Q: What does PBEsol give for Li substituting for Fe in Fe3Ge (Pm-3m) (1 in 24)?
A: The substitution energy is 0.1 eV.

Q: What does r2SCAN give for Y2Ag2Se3S (No. 8)?
A: The rms displacement at 298 K (Ag, a) is 0.132 Å, the rms displacement at 298 K (Ag, b) is 0.135 Å, the rms displacement at 298 K (Ag, c) is 0.188 Å, the rms displacement at 298 K (Y, a) is 0.100 Å, the rms displacement at 298 K (Y, b) is 0.097 Å and the rms displacement at 298 K (Y, c) is 0.096 Å.

Task: estimate the LDA (VWN) result for Ca2AlAsO6 (No. 225).
Answer: mean electron mass 0.34 m_e

Q: What does r2SCAN+U give for Zn2CrWO6 (P21/c)?
A: The hole mass (at 6° from the normal to the ab plane) is 12 m_e and the hole mass (across that direction) is 2.2 m_e.